First-principles data

Cd3ZnS3Te (R3m) by PET-MAD-S 1.6 (machine-learned potential) => unit cell volume (hexagonal axes) 623.9 Å³, number of formula units Z 3
YSc2AlN4 (P2/m) by PET-MAD-S 1.6+D3(BJ) (machine-learned potential) => volume of the unit cell 91.35 Å³, number of atoms in the cell 8
CaNdV2O5 (P4/mmm) by PBEsol => unit cell volume 103.5 Å³, number of formula units Z 1
w-boron nitride (P63mc) by PET-MAD-S 1.6 (machine-learned potential) => unit-cell volume 23.56 Å³, number of atoms in the cell 4
Sc3MnC4 (Immm) by r2SCAN => unit cell volume 182.6 Å³, number of formula units Z 2
Mn2Cr3AlS8 (R-3m) by r2SCAN => volume of the unit cell (hexagonal axes, 42 atoms) 772.6 Å³
RbAuSe2 (P4/mbm) by r2SCAN+rVV10 => cell volume V (8 atoms) 230.8 Å³
manganese mononitride (MnN) (R-3c) by r2SCAN => conventional cell volume (hexagonal axes) 471.6 Å³, number of formula units Z 18
RuAl3 (Pm-3n) by PBEsol => conventional cell volume 115.3 Å³, number of atoms in the cell 8
CoNi3Pt4 (I4/mmm) by EAM (force field) => cell volume 202.9 Å³, number of atoms in the cell 16
CaNiF6 (R-3) by PBEsol => unit cell volume (hexagonal axes) 307.4 Å³, number of formula units Z 3
NaLiNb2O6 (R3) by PBEsol => unit cell volume (hexagonal axes) 340.2 Å³, number of formula units Z 3
Sr6Te3S2Se (C2) by HSE06 => cell volume 792.9 Å³, number of formula units Z 2
LuHfCu3Al (P63mc) by r2SCAN => cell volume V (Z = 2) 190.2 Å³
LiGdSe2 (R-3m) by r2SCAN => cell volume (hexagonal axes, Z = 3) 284.8 Å³, volume per atom 23.73 Å³
MoCo4Cu (I422) by EAM (force field) => unit cell volume (Z = 2) 160.3 Å³, volume per atom 13.35 Å³
Rb2CsNbO4 (I-42m) by SG4 => volume of the conventional unit cell 399.2 Å³, number of atoms in the cell 16
C36H30Se6 (P-1) by r2SCAN+D3(BJ) => unit cell volume (72 atoms) 797.0 Å³, volume per atom 11.07 Å³
HfNbSb (Pnma) by r2SCAN => unit cell volume (Z = 4) 246.7 Å³
Al2Si3C2 (Imma) by r2SCAN => volume of the unit cell (28 atoms) 381.9 Å³
Cd2P3Cl (C2/c) by r2SCAN+rVV10 => unit cell volume 531.4 Å³, number of formula units Z 4, volume per atom 22.14 Å³
diniobium trioxide (Nb2O3) (C2/c) by SCAN+rVV10 => unit cell volume (20 atoms) 223.9 Å³
LaAuO2F2 (C2/c) by r2SCAN => cell volume V (Z = 4) 362.4 Å³, volume per atom 15.10 Å³
Pb4Cu4TeSSe4 (P-1) by MACE-MPA-0 (machine-learned potential) => conventional cell volume 342.5 Å³, number of formula units Z 1